crystal, symmetry, theory, DOS at the Fermi level [per eV per atom]
Ti3Nb2In2, C2/m, r2SCAN, 0.59